First-principles data

Crystal  Symmetry  System  observed  Theory  Result
Mg7NiSi4O16  #2  -  -  r²SCAN+U  electron mass (at 7° from the normal to the ac plane) 27 m_e; electron mass (at 7° from a) 33 m_e
Co2Pd4As3 (cobalt palladium arsenide)  #38  -  -  DFT-r2SCAN  states at the Fermi level 0.32 per eV per atom
SrNi2Si (strontium nickel silicide)  #166  -  -  DFT (LDA)  lowest optical phonon at the zone centre (negative if imaginary) 85.06 cm⁻¹
strontium tungstate  #88  on the lattice of BaWO4  unstrained SrWO4 (I41/a): refractive index = 1.8618 (at 589 nm, in the basal plane)  DFT-r2SCAN  lowest optical phonon at the zone centre (negative if imaginary) 67.53 cm⁻¹; mean electronic relative permittivity 3.053; long-wavelength refractive index (mean over directions) 1.747; birefringence (extraordinary less ordinary index) 0.000
Sc2Pt2GaGe3  Cm  -  -  DFT-r2SCAN  interband ε2 (0.5 eV) 38; interband ε2 (0.75 eV) 34; interband ε2 (1 eV) 38; interband ε2 (1.25 eV) 25; interband ε2 (1.5 eV) 23; interband ε2 (2 eV) 22
Na3CeNp2S6 (sodium cerium neptunium sulfide)  #12  -  -  DFT-r2SCAN  energy above hull 0.0 meV/atom; cohesive energy 4.79 eV/atom; density 4.97 g/cm³; formation energy with spin-orbit coupling -1.953 eV/atom
NiPtAgCuTi4  #25  -  -  SOGGA  volume 14.4 Å³/atom
Cs2RbScBr6 (cesium rubidium scandium bromide)  #59  -  -  r²SCAN+rVV10  field gradient Vzz (Cs) 3.01 ×10²¹ V/m²; field gradient's asymmetry (Cs) 0.46; quadrupole coupling size (Cs) 0.250 MHz; highest NQR line (Cs) 0.052 MHz; field gradient Vzz (Rb) -1.82 ×10²¹ V/m²; field gradient's asymmetry (Rb) 0.98
Sr6Te5Se  #12  -  -  r²SCAN+rVV10 and r²SCAN  hole Frohlich coupling 1.76; hole polaron binding 38 meV; hole polaron mass 0.84 m_e; mean longitudinal polar phonon 21 meV
ordered Mg0.5Zn0.5S  #26  -  -  PET-MAD-S 1.6 (machine-learned potential)  formation energy -1.34 eV/atom
Fm-3m NiSi2(111) on Fm-3m ScN(100)  -  -  -  r²SCAN+rVV10  shortest distance across 1.84 Å; interface dipole 1.44 eV
CuAsTe2  #62  -  -  r²SCAN+rVV10  volume 26.6 Å³/atom
Y6ZnGa2 intermetallic  #71  -  -  DFT-r2SCAN  plasma frequency 1.42 eV; rms Fermi velocity 1.90 ×10⁵ m/s; resistivity times mean free path 49.2 ×10⁻¹⁶ Ω m²; lowest plasma frequency 1.29 eV; highest plasma frequency 1.65 eV; resistivity times mean free path along best axis 37.2 ×10⁻¹⁶ Ω m²
Sc4MoB4O3  #164  -  -  DFT-r2SCAN  density 5.02 g/cm³; energy above competing phases 112 meV/atom; cohesive energy 6.53 eV/atom; states at Fermi level 0.30 per eV per atom
Ca4HgPb2 intermetallic  #166  -  -  DFT-PBEsol  elastic constant C44 22.53 GPa; Poisson's ratio (Hill average) 0.223; longitudinal speed of sound in a polycrystal 3.334 km/s; transverse speed of sound in a polycrystal 1.991 km/s; elastic Debye temperature 208.6 K
Zr2Ni2Sn intermetallic  #127  (201) surface, terminated by Ni over Zr  -  DFT-r2SCAN  tensile surface stress averaged over directions 2.1 N/m
Rb2P2S6  #71  -  -  r²SCAN+rVV10  volume 26.6 Å³/atom
GdIrAl2  Cmcm  -  -  r²SCAN, at 300 K with vibrations  volume at 300 K with vibrations by r2SCAN 19.45 Å³ per atom
RhNiAl2 intermetallic  #123  -  -  SevenNet-l3i5 (machine-learned potential)  formation energy -0.87 eV/atom
Zn6S3SeTe2  Cm  -  -  DFT-PBEsol  volume 22.5 Å³/atom
MgZr2Zn2 intermetallic  #127  -  -  DFT-r2SCAN  field gradient Vzz (Mg) 0.62 ×10²¹ V/m²; field gradient's asymmetry (Mg) 0.00; quadrupole coupling size (Mg) 3.00 MHz; highest NQR line (Mg) 0.900 MHz; field gradient Vzz (Zr) 7.90 ×10²¹ V/m²; field gradient's asymmetry (Zr) 0.22
C16H24Br4N2Zn  #1  -  -  r²SCAN+rVV10  electrons per atom (filled shells, N 2p) 3.5; band centre from the valence band top (filled shells, N 2p) -6.77 eV; electrons per atom (filled shells, H 1s) 0.6; band centre from the valence band top (filled shells, H 1s) -4.95 eV; electrons per atom (filled shells, Zn 3d) 10; band centre from the valence band top (filled shells, Zn 3d) -4.93 eV
Rb2PBr5  I4mm  (100) surface, 19.3 Å film  -  WC  surface ionization energy 5.63 eV
Cs3La2NpS6 (cesium lanthanum neptunium sulfide)  #12  -  -  r²SCAN+rVV10  energy above hull 2 meV/atom; cohesive energy 4.95 eV/atom; density 4.83 g/cm³; formation energy with spin-orbit coupling -2.089 eV/atom